Computed values

With r²SCAN + spin-orbit coupling, we obtain for RhNbGe (Pnma, no. 62) (remark: The undoped crystal's own electrons and holes change the coefficient by 10 μV/K or more up to 10²¹ per cm³ at 300 K, up to 10²¹ at 600 K and up to 10²¹ at 900 K, and the second set's often at heavier doping and lower temperature too. Those values hang on the overlap, and on giving electrons and holes the same relaxation time. HSE06 gives these bands no gap) a undoped Seebeck coefficient (c, 300 K) of 18 μV/K, a undoped Seebeck coefficient (c, 600 K) of 14 μV/K and a undoped Seebeck coefficient (c, 900 K) of 9 μV/K.
Calculations on Ti₂ZrN₄ (Cmcm, no. 63) with r²SCAN + spin-orbit coupling (remark: The undoped crystal's own electrons and holes change the coefficient by 10 μV/K or more up to 10²¹ per cm³ at 300 K, up to 10²¹ at 600 K and up to 10²¹ at 900 K, and the second set's often at heavier doping and lower temperature too. Those values hang on the overlap, and on giving electrons and holes the same relaxation time. r2SCAN can close a real gap. HSE06 gives these bands no gap) yield a undoped Seebeck coefficient (c, 300 K) of 19 μV/K, a undoped Seebeck coefficient (c, 600 K) of 33 μV/K and a undoped Seebeck coefficient (c, 900 K) of 41 μV/K.
Calculations on copper indium telluride (CuInTe₂) (I4̄2d, no. 122) with r²SCAN + spin-orbit coupling (remark: The undoped crystal's own electrons and holes change the coefficient by 10 μV/K or more up to 10¹⁸ per cm³ at 600 K and up to 10¹⁹ at 900 K, and the second set's often at heavier doping and lower temperature too. Those values, of which some even have their sign reversed, hang on the gap, and on giving electrons and holes the same relaxation time. r2SCAN usually makes a gap too narrow. HSE06 gives these bands a gap of 0.80 eV) yield a undoped Seebeck coefficient (a, 300 K) of -395 μV/K, a undoped Seebeck coefficient (a, 600 K) of -198 μV/K, a undoped Seebeck coefficient (a, 900 K) of -151 μV/K, a undoped Seebeck coefficient (c, 300 K) of -376 μV/K, a undoped Seebeck coefficient (c, 600 K) of -179 μV/K and a undoped Seebeck coefficient (c, 900 K) of -109 μV/K.
Calculations on příbramite (CuSbSe2) (Pnma) with r²SCAN + spin-orbit coupling (remark: The undoped crystal's own electrons and holes change the coefficient by 10 μV/K or more up to 10¹⁸ per cm³ at 600 K and up to 10²⁰ at 900 K, and the second set's often at heavier doping and lower temperature too. Those values, of which some even have their sign reversed, hang on the gap, and on giving electrons and holes the same relaxation time. r2SCAN usually makes a gap too narrow) yield a undoped Seebeck coefficient (a, 600 K) of -443 μV/K, a undoped Seebeck coefficient (a, 900 K) of -345 μV/K, a undoped Seebeck coefficient (b, 600 K) of -418 μV/K, a undoped Seebeck coefficient (b, 900 K) of -272 μV/K, a undoped Seebeck coefficient (c, 600 K) of -288 μV/K and a undoped Seebeck coefficient (c, 900 K) of -146 μV/K.
Calculations on Cu₂GeO₃ (Cc, no. 9) with r²SCAN + spin-orbit coupling (remark: The undoped crystal's own electrons and holes change the coefficient by 10 μV/K or more up to 10¹⁸ per cm³ at 300 K, up to 10²⁰ at 600 K and up to 10²¹ at 900 K, and the second set's often at heavier doping and lower temperature too. Those values, of which some even have their sign reversed, hang on the gap, and on giving electrons and holes the same relaxation time. r2SCAN usually makes a gap too narrow. HSE06 gives these bands a gap of 1.53 eV) yield a undoped Seebeck coefficient (300 K) of -392 μV/K, a undoped Seebeck coefficient (600 K) of -243 μV/K and a undoped Seebeck coefficient (900 K) of -200 μV/K.
With r²SCAN + spin-orbit coupling, we obtain for AgSbS (Pnma) (remark: The undoped crystal's own electrons and holes change the coefficient by 10 μV/K or more up to 10¹⁸ per cm³ at 300 K, up to 10¹⁹ at 600 K and up to 10²⁰ at 900 K, and the second set's often at heavier doping and lower temperature too. Those values, of which some even have their sign reversed, hang on the gap, and on giving electrons and holes the same relaxation time. r2SCAN usually makes a gap too narrow) a undoped Seebeck coefficient (c, 300 K) of -80 μV/K and a undoped Seebeck coefficient (c, 600 K) of -46 μV/K.
With HSE06 + spin-orbit coupling, we obtain for MoW₇Se₁₆ (P6̄m2, no. 187) a undoped Seebeck coefficient (c, 900 K) of -381 μV/K.
Calculations on beta-SnSe (Cmcm) with HSE06 + spin-orbit coupling yield a undoped Seebeck coefficient (300 K) of 170 μV/K, a undoped Seebeck coefficient (600 K) of 79 μV/K and a undoped Seebeck coefficient (900 K) of 36 μV/K.
Calculations on Sn₃GeTe₄ (R3m, no. 160) with HSE06 + spin-orbit coupling yield a undoped Seebeck coefficient (300 K) of 70 μV/K, a undoped Seebeck coefficient (600 K) of 90 μV/K and a undoped Seebeck coefficient (900 K) of 101 μV/K.
Calculations on YLa₅N₆ (C2/m, no. 12) with r²SCAN + spin-orbit coupling (remark: The undoped crystal's own electrons and holes change the coefficient by 10 μV/K or more up to 10¹⁸ per cm³ at 300 K, up to 10²⁰ at 600 K and up to 10²⁰ at 900 K, and the second set's often at heavier doping and lower temperature too. Those values, of which some even have their sign reversed, hang on the gap, and on giving electrons and holes the same relaxation time. r2SCAN usually makes a gap too narrow. HSE06 gives these bands a gap of 0.74 eV) yield a undoped Seebeck coefficient (third, 300 K) of -373 μV/K, a undoped Seebeck coefficient (third, 600 K) of -224 μV/K and a undoped Seebeck coefficient (third, 900 K) of -183 μV/K.
With HSE06 + spin-orbit coupling, we obtain for BiZnBa₂Sb (Cmc2₁, no. 36) a undoped Seebeck coefficient (a, 300 K) of 126 μV/K, a undoped Seebeck coefficient (a, 600 K) of 60 μV/K, a undoped Seebeck coefficient (b, 600 K) of -115 μV/K and a undoped Seebeck coefficient (b, 900 K) of -28 μV/K.
Calculations on HfSeS (P3m1, no. 156) with r²SCAN + spin-orbit coupling (remark: The undoped crystal's own electrons and holes change the coefficient by 10 μV/K or more up to 10¹⁸ per cm³ at 900 K, and the second set's often at heavier doping and lower temperature too. Those values hang on the gap, and on giving electrons and holes the same relaxation time. r2SCAN usually makes a gap too narrow. HSE06 gives these bands a gap of 1.28 eV) yield a undoped Seebeck coefficient (a, 600 K) of 23 μV/K, a undoped Seebeck coefficient (a, 900 K) of -62 μV/K, a undoped Seebeck coefficient (c, 600 K) of 286 μV/K and a undoped Seebeck coefficient (c, 900 K) of 372 μV/K.